DFT results

When orthorhombic MoO(PO4) [Fdd2, orthorhombic] is calculated with r²SCAN+U, the maximum sphere-projected spin moment is 0.44 Bohr magnetons, the mean spin-splitting energy over the uppermost 1 eV of the occupied bands is 0.015 eV, the mean spin-splitting energy over the first 1 eV of the unoccupied bands is 0.020 eV and the energy change from the most favourable altermagnetic order to the most favourable competing order is 0.1 meV per magnetic atom.

We ran r²SCAN+U on Y2CoPtO6 [P21/c] and found that its absolute local spin moment on Co including SOC is 2.56 Bohr magnetons and its total spin magnetization with SOC is 2.99 μB per formula unit.

We ran r²SCAN+rVV10 on monoclinic K2Y2TiS6 [C2/m, monoclinic] and found that its theoretical Eg^dir is 1.63 eV.

When C20H10N4O2 [P-1] is calculated with r²SCAN+rVV10, the electron effective mass m* is 4.90 m₀.

When monoclinic In2Sn3F8 [C2/c, monoclinic] is calculated with r²SCAN+rVV10, the effective electron mass at 20° to the c direction is 0.69 m₀, the electron mass parallel to the b-axis is 0.80 m₀ and the effective mass of conduction electrons along a direction inclined 20° to the reciprocal lattice vector a* is 0.97 m₀.

We ran hybrid DFT (HSE06) on substitutional Ta on the Hf site (TaHf) in a-Hf2Si2N2O5 (averaged over sites) (remark: this method missed its lab check in oxides; a learned potential made the glass) and found that its vertical defect level above Ev, charge state +1 to 0 is 4.19 eV, its EC − Et, vertical transition +1 → 0 is 0.24 eV, its vertical defect level above Ev, charge state 0 to +1 is 2.19 eV, its EC − Et, vertical transition 0 → +1 is 2.19 eV, its vertical defect level above Ev, charge state -1 to 0 is 1.91 eV and its EC − Et, vertical transition -1 → 0 is 2.52 eV.

When Sn3GePb10 [R3m] is calculated with SCAN+rVV10, the volume per atom is 37.5 Å^3/atom.

When the (100) cubic ScAg2In surface [Fm-3m, cubic] (outermost layer a half layer of Ag, subsurface ScIn) is calculated with DFT (r2SCAN), the surface energy per unit area is 1.29 J m-2.

We ran DFT (r2SCAN) on trigonal Ba5Ir2O9 [P321, trigonal] (remark: signs depend on the cell's orientation) and found that its piezoelectric matrix element d11 (strain-charge form) is -0.6 pC/N and its piezoelectric matrix element d14 (strain-charge form) is 0.3 pC/N.

We ran r²SCAN+rVV10 on Sr4As [Pm-3m] and found that its electron occupation of the 4s subshell per arsenic atom is 1.9, its arsenic 4s band centre (filled states only, Fermi level at zero) is -10.38 eV, its electron occupation of the 4p subshell per arsenic atom is 5.0 and its arsenic 4p band centre (filled states only, Fermi level at zero) is -2.33 eV.

As measured, CoS2 (pyrite type, Pa-3) has a refractive index of 2.5 (at 496 nm). When orthorhombic cobalt disulfide (CoS2) [Pnma, orthorhombic] is calculated with r²SCAN shifted to the HSE06 gap, the na(589 nm) is 4.99, the refractive index n along [010] at λ = 589 nm is 4.70 and the refractive index n in the crystallographic c direction at λ = 589 nm is 4.18.

When tetragonal Ni6IrZn [P4/mmm, tetragonal] is calculated with DFT (r2SCAN), the magnetization is 0.61 T and the spin polarization at the Fermi level is -50 %.

We ran PBEsol + SOC on tetragonal Au4Al3 [I4/mmm, tetragonal] and found that its high-energy cut-off of the phonon spectrum is 45 meV.

We ran DFT (r2SCAN) on interstitial Ar in Nb8Ni2PdSb4 [I-42m] (remark: with the framework broken) and found that its E_bind (single Ar interstitial) is -6.45 eV.

When Tc2N [P63/mmc] is calculated with DFT (r2SCAN), the N(EF) is 0.46 per eV per atom.

When tetragonal ordered Mg0.2Hg0.8S [I-4m2, tetragonal] is calculated with r²SCAN+rVV10, the pressure coefficient of the band gap dE_g/dP is 25.3 meV/GPa, the theoretical bandgap volume deformation potential αV is -1.56 eV, the theoretical logarithmic volume derivative of the minimum direct bandgap is -1.56 eV and the bulk modulus (K) is 61.6 GPa.

We ran DFT (r2SCAN) on Nb on W's site next to a vacancy of S in 2H-WS2 [P63/mmc] and found that its association energy (Nb(W) (q = -1) + V(S) (q = 0) -> (Nb(W)–V(S)) (q = -1), positive means attraction) is 0.07 eV.

When rhombohedral silicon phosphide (SiP) [R-3m, rhombohedral] is calculated with HSE06 + SOC, the undoped electrical conductivity over relaxation time at 600 K is 0.00028 ×10¹⁸ per Ω m s and the undoped electrical conductivity over relaxation time at 900 K is 0.018 ×10¹⁸ per Ω m s.

We ran DFT (r2SCAN) on MnNi9Ge2 [P4/mmm] and found that its ε2^inter(3 eV) is 13 and its ε2^inter(5 eV) is 7.7.

We ran r²SCAN + SOC on orthorhombic tantalum nickel selenide (Ta2NiSe5) [Cmcm, orthorhombic] (remark: The undoped crystal's own electrons and holes change the coefficient by 10 μV/K or more up to 10²⁰ per cm³ at 300 K, up to 10²¹ at 600 K and up to 10²¹ at 900 K, and the second set's often at heavier doping and lower temperature too. Those values, of which some even have their sign reversed, hang on the overlap, and on giving electrons and holes the same relaxation time. r2SCAN can close a real gap) and found that its intrinsic carrier density at room temperature is 1.7e+20 cm^-3, its intrinsic carrier density at 600 K is 3e+20 cm^-3 and its intrinsic carrier density at 900 K is 4.3e+20 cm^-3.

When triclinic AgMgGe22O46 [P-1, triclinic] is calculated with hybrid DFT (HSE06), the theoretical electronic band gap is 2.22 eV.

When Fe5Ni3 [Cmmm] is calculated with MACE-MPA-0 (machine-learned potential) (remark: without LO-TO splitting), the highest-frequency Γ mode without LO–TO splitting is 236 cm-1.

When Y2NiPt3Al2 [P3m1] is calculated with DFT (r2SCAN), the Re(ε) at 633 nm is -5.2 and the imaginary part of the dielectric function at 633 nm is 12.

When LaMgFeSnO6 [Pc] is calculated with r²SCAN+U shifted to the HSE06 gap, the static index of refraction (electronic only) is 2.06, the ε∞ is 4.25, the optical constant n at 589 nm is 2.12, the Δn(λ → ∞) is 0.023, the birefringence at a wavelength of 589 nm is 0.023 and the Abbe number Vd is 24.